SnGeSSe (space group Pmmn, no. 59), under 1.5 GPa
functional: DFT-PBEsol
longest Se bond length in the first coordination shell: 2.886 Å
relative change in volume ΔV/V0: -2.277 %